{"compound": "Ce2CsCl6", "space_group": "C2", "method": "r2SCAN+U", "remark": "the magnetic order is undecided", "maximum atomic magnetic moment μ_max [Bohr magnetons]": 1.34, "magnetization [T]": 0.11, "energy change from FM to the most stable non-FM ordering [meV per magnetic atom]": 0.0}
{"compound": "Co2Fe3", "space_group": "P4/mmm", "method": "r²SCAN", "volume [Å3/atom]": 11.5}